Calculated properties

Crystal  Symmetry  Case  Functional  Remark  Result
Ga7S10  No. 155  positive charge carriers (holes)  HSE06+SOC  The holes are so heavy that they may hop rather than move in bands, which the calculation assumes  thermoelectric power (TEP) at 600 K with doping of 1e+18 per cubic centimetre 773 uV/K; thermoelectric power (TEP) at 600 K with doping of 1e+19 per cubic centimetre 575 uV/K; thermoelectric power (TEP) at 600 K with doping of 1e+20 per cubic centimetre 376 uV/K; thermoelectric power (TEP) at 600 K with doping of 1e+21 per cubic centimetre 182 uV/K
Nb2SnS3Se3  No. 156  -  rVV10  -  electronic DOS in a window of about ±0.2 eV centered on the Fermi energy 0.524 states/eV per atom; G_Hill 25.31 GPa; Young's modulus (Voigt–Reuss–Hill average) 63.24 GPa; elastic modulus C11 124.3 GPa; elastic modulus C12 31.85 GPa; elastic modulus C13 16.54 GPa
Sn5TeSe5  No. 12  -  r²SCAN+rVV10  -  plasma energy ħω_p 2.95 eV; root-mean-square Fermi velocity 4.76 ×10⁵ m/s; ρ·λ 29.8 ×10⁻¹⁶ Ω m²; minimum unscreened plasma frequency 2.27 eV; largest principal plasma frequency 3.45 eV; ρ_0λ along the best axis 23.5 ×10⁻¹⁶ Ω m²
ordered Hf1.5Zr0.5CSn  No. 156  neutral zirconium antisite on the hafnium site (Zr_{Hf}) (site 2 of 3), 32-atom host supercell  HSE06  -  electronic DOS in a window of about ±0.4 eV centered on the Fermi energy 0.310 states/eV per atom